Computed values

monoclinic CeThTi6O16 (cerium thorium titanium oxide) [Cm]
functional: DFT-r2SCAN
cell volume V (Z = 2): 588.0 Å³

La2N [P-3m1]
functional: DFT-PBEsol
cell volume V (3 atoms): 75.49 Å³
volume per atom: 25.16 Å³

cubic SnS (tin sulfide) [P-43m]
functional: r2SCAN+rVV10
cell volume V: 203.9 Å³
number of formula units Z: 4

orthorhombic HgMgSe2 (mercury magnesium selenide) [Pmc21]
functional: DFT-r2SCAN
cell volume V: 222.9 Å³
number of formula units Z: 2

tetragonal AlNbO4 (aluminum niobium oxide) [I41md]
functional: DFT-HSE06
cell volume V: 245.8 Å³
number of atoms in the cell: 24
volume per atom: 10.24 Å³

monoclinic SrTa4S8 (strontium tantalum sulfide) [C2/m]
functional: DFT-r2SCAN
cell volume V (Z = 2): 595.1 Å³

orthorhombic MoMn4B5 (molybdenum manganese boride) [Cmcm]
functional: DFT-r2SCAN
cell volume V (Z = 4): 357.2 Å³

rhombohedral ScZn3InO6 (scandium zinc indium oxide) [R3m]
functional: DFT-r2SCAN
cell volume V (hexagonal axes): 409.0 Å³
number of formula units Z: 3

monoclinic Pt-Ni-Ga-Al compound Pt2Ni2Ga3Al3 [Pm]
functional: PET-OMat-S (machine-learned potential)
cell volume V: 153.1 Å³
number of atoms in the cell: 10
volume per atom: 15.31 Å³

monoclinic AsBi [C2/m]
functional: DFT-r2SCAN
remark: doubtful: it relaxed to a cell whose proportions differ from the given one's by over 8%
cell volume V: 244.3 Å³
number of atoms in the cell: 8

tetragonal Mg-Ti-Ir compound Mg2TiIr2 [I4/mmm]
functional: DFT-r2SCAN
cell volume V: 159.3 Å³
number of atoms in the cell: 10

triclinic Fe2BaGeSe6 [P1]
functional: r2SCAN+rVV10
cell volume V (10 atoms): 256.9 Å³
volume per atom: 25.69 Å³